Computed values

Ta2GeSn (space group P-6m2); r²SCAN; cell volume: 215.6 Å³; number of formula units Z: 2
Na3AuTe2 (space group R-3c, rhombohedral); r²SCAN; unit cell volume (hexagonal axes): 1123 Å³; number of atoms in the cell: 36; volume per atom: 31.18 Å³
MgCdF4 (space group I41md, tetragonal); PET-MAD-S 1.6 (machine-learned potential); volume of the conventional unit cell: 311.6 Å³; number of formula units Z: 4
hexagonal Bi2Ge2Te5 (space group P-3m1); rev-vdW-DF2; unit cell volume (Z = 1): 281.2 Å³
HfV3 (space group P4/nmm, tetragonal); MS1; unit cell volume: 122.9 Å³; number of formula units Z: 2; volume per atom: 15.36 Å³
KLiO (space group Cmce, orthorhombic); r2SCAN+D3(BJ); unit-cell volume: 337.0 Å³; number of atoms in the cell: 24
Cu3AlS4 (space group I-42m, tetragonal); PBEsol; unit cell volume (16 atoms): 280.2 Å³
VRuCoGa (space group P4mm, tetragonal); PET-OMat-S (machine-learned potential); cell volume V: 51.64 Å³; number of atoms in the cell: 4